formula & space group & method & result \\
\hline
Pd5Y6Zn & Cmmm & DFT-r2SCAN & unit cell volume 518.6 Å³; number of atoms in the cell 24 \\
Se6Sn5Sr & C2/m & r²SCAN+rVV10 & unit cell volume (Z = 2) 663.4 Å³ \\
As4CsNdRu4 & P4/mmm & DFT-r2SCAN & unit cell volume (10 atoms) 215.6 Å³ \\
Na2LiF3 & P-3m1 & WC & unit cell volume (6 atoms) 66.57 Å³; volume per atom 11.10 Å³ \\
P6SiSn2Zn3 & C2 & DFT-PBEsol & unit cell volume (24 atoms) 503.5 Å³ \\
Al3Ni2 & I4/mmm & DFT-HSE06 & unit cell volume (Z = 2) 125.1 Å³; volume per atom 12.51 Å³ \\
Ba3Ca2Sr & P4/mmm & PET-OMat-S (machine-learned potential) & unit cell volume 331.2 Å³; number of atoms in the cell 6 \\
stannite Cu2GeHgS4 & I-42m & DFT-PBEsol & unit cell volume (16 atoms) 312.0 Å³ \\
Bi3O7Ta & C222_1 & r²SCAN+rVV10 & unit cell volume (Z = 4) 647.2 Å³ \\
In5Sb & P-42m & r²SCAN+rVV10 & unit cell volume (Z = 1) 159.5 Å³ \\
Ge4Se3Te & Pm & r²SCAN+rVV10 & unit cell volume 199.6 Å³; number of formula units Z 1; volume per atom 24.94 Å³ \\
HfO8Sn3 & C2/m & PET-OMAD-S (machine-learned potential) & unit cell volume (Z = 2) 293.8 Å³ \\